* ordered Ba₂.₅Sr₀.₅TeO₆ in I4₁/a, tetragonal, temperature: 300: r2SCAN+rVV10 lattice thermal conductivity along c at 300 K by the Boltzmann equation in r2SCAN 0.62 W/(m K)
* AgZn2InS4 in I-4, temperature: 300: DFT-r2SCAN lattice thermal conductivity along c at 300 K by the Boltzmann equation in r2SCAN 3.54 W/(m K)
* CoBO3 in R-3c, temperature: 300, grain: 20: DFT-r2SCAN lattice thermal conductivity along c at 300 K by the Boltzmann equation in r2SCAN 64.57 W/(m K)
* stannite-type HgCu₂SiTe₄, temperature: 300: r2SCAN+rVV10 lattice thermal conductivity along c at 300 K by the Boltzmann equation in r2SCAN 2.14 W/(m K)
* InZn₂PSe₂ in Imm2, orthorhombic, temperature: 300: r2SCAN+rVV10 lattice thermal conductivity along c at 300 K by the Boltzmann equation in r2SCAN 8.33 W/(m K)
* CoSc(BO3)2 in R-3, temperature: 300: DFT-r2SCAN lattice thermal conductivity along c at 300 K by the Boltzmann equation in r2SCAN 20.47 W/(m K), ratio of the lattice thermal conductivity to the linear expansion at 300 K in r2SCAN 5.44 MW/m
* PtBaO₃ in P6₃cm, hexagonal, temperature: 300: DFT-r2SCAN lattice thermal conductivity along c at 300 K by the Boltzmann equation in r2SCAN 23.54 W/(m K)
* ScSbPo₃ in R3m, rhombohedral, temperature: 300: r2SCAN+rVV10 lattice thermal conductivity along c at 300 K by the Boltzmann equation in r2SCAN 1.09 W/(m K)
* CdCs₂Te₂ in Ibam, orthorhombic, temperature: 300: r2SCAN+rVV10 lattice thermal conductivity along c at 300 K by the Boltzmann equation in r2SCAN 0.96 W/(m K)
* BiBa₃N in R3̄m, rhombohedral, temperature: 300: r2SCAN+rVV10 lattice thermal conductivity along c at 300 K by the Boltzmann equation in r2SCAN 0.85 W/(m K)
* Pd₃K₄Cs₂C₆ in C222₁, orthorhombic, temperature: 300: DFT-r2SCAN lattice thermal conductivity along c at 300 K by the Boltzmann equation in r2SCAN 0.41 W/(m K)
* BiMgLaO in P4/nmm, tetragonal, temperature: 300: DFT-r2SCAN lattice thermal conductivity along c at 300 K by the Boltzmann equation in r2SCAN 2.48 W/(m K)
* Cd₂MgAs₂ in Ibca, orthorhombic, temperature: 300: DFT-r2SCAN lattice thermal conductivity along c at 300 K by the Boltzmann equation in r2SCAN 0.78 W/(m K)
* HfLi₂Cs₂O₄ in C2/m, monoclinic, temperature: 300: DFT-r2SCAN lattice thermal conductivity along c at 300 K by the Boltzmann equation in r2SCAN 0.69 W/(m K)